Computed values

Calculations on C11b TaNi₂ with MACE-MPA-0 (machine-learned potential) yield a conventional cell volume of 80.31 Å³ and a number of atoms in the cell of 6. Calculations on tetragonal Ta₄Nb₄Mo in I4/mmm, #139 with DFT (r2SCAN) yield a volume of the unit cell (Z = 2) of 318.8 Å³. With SevenNet-l3i5 (machine-learned potential), we obtain for orthorhombic TaSbO₅ in Cmcm, #63 a volume of the conventional unit cell of 529.9 Å³ and a number of formula units Z of 4. Calculations on triclinic Na₂V₅O₁₀ in P1, #1 with r2SCAN+U yield a cell volume of 209.9 Å³ and a number of formula units Z of 1. With MS-PBEl, we obtain for tetragonal Ti₄FeZn in P4/mmm, #123 a volume of the conventional unit cell (6 atoms) of 91.00 Å³. Calculations on B2 NiAl with DFT (LDA) yield a volume of the conventional unit cell (2 atoms) of 22.75 Å³. With DFT (r2SCAN), we obtain for cryolite-type Na₃CuF₆ a unit cell volume (Z = 2) of 238.8 Å³ and a volume per atom of 11.94 Å³. With MACE-MPA-0 (machine-learned potential), we obtain for MnCo in Pm-3m a unit-cell volume (2 atoms) of 23.76 Å³. Calculations on cubic LaMgZn₂ in Fm3̄m, #225 with DFT (r2SCAN) yield a cell volume V of 352.3 Å³ and a number of atoms in the cell of 16. With PET-MAD-S 1.6 (machine-learned potential), we obtain for Sr2PbAl3Ge3H3 in R3 a cell volume (hexagonal axes, Z = 3) of 708.0 Å³. Calculations on monoclinic Ga₄Al₄Sb₃As₅ in Pm, #6 with DFT-PBEsol yield a volume of the conventional unit cell (16 atoms) of 398.6 Å³. Calculations on monoclinic Pb₂BiAsS₆ in C2/m, #12 with RPBE yield a conventional cell volume of 526.7 Å³ and a number of atoms in the cell of 20. With hybrid DFT (HSE06), we obtain for triclinic NiMn₂NbO₆ in P1, #1 a unit cell volume of 108.7 Å³ and a number of formula units Z of 1. With OFR2, we obtain for orthorhombic VRuPtAu in Pmmm, #47 (remark: doubtful) a volume of the unit cell (Z = 1) of 58.30 Å³. Calculations on monoclinic CsCr₃Te₅ in C2/m, #12 with r2SCAN+rVV10 yield a unit cell volume of 1032 Å³ and a number of formula units Z of 4. With DFT (LDA), we obtain for trigonal Rb₂PtC₂ in P3̄m1, #164 a unit cell volume of 121.3 Å³ and a number of formula units Z of 1. With r2SCAN+U, we obtain for trigonal CsNpVCl₆ in P312, #149 a unit-cell volume of 316.8 Å³ and a number of atoms in the cell of 9. With optB86b-vdW, we obtain for orthorhombic CO₂ in Ima2, #46 a unit cell volume of 152.0 Å³ and a number of atoms in the cell of 12. Calculations on rhombohedral Mg₂In₃GaO₈ in R3̄m, #166 with SevenNet-0 (machine-learned potential) yield a cell volume V (hexagonal axes) of 533.8 Å³ and a number of formula units Z of 3. Calculations on tetragonal In₂SbAs in P4₁2₁2, #92 with r2SCAN+rVV10 yield a volume of the conventional unit cell of 526.9 Å³, a number of atoms in the cell of 16 and a volume per atom of 32.93 Å³. With PET-MAD-S 1.6 (machine-learned potential), we obtain for orthorhombic Ba₃CaTe₄ in Cmmm, #65 a unit cell volume of 653.4 Å³ and a number of formula units Z of 2. With PET-OMat-S (machine-learned potential), we obtain for orthorhombic SnSi in I2₁2₁2₁, #24 a unit cell volume of 440.9 Å³ and a number of formula units Z of 8. With r2SCAN+rVV10, we obtain for orthorhombic CsAuPo in Pmma, #51 a cell volume of 241.9 Å³ and a number of atoms in the cell of 6. Calculations on monoclinic Ba₂CdAuZn₄ in Pm, #6 with PET-MAD-S 1.6 (machine-learned potential) yield a cell volume (Z = 1) of 194.8 Å³.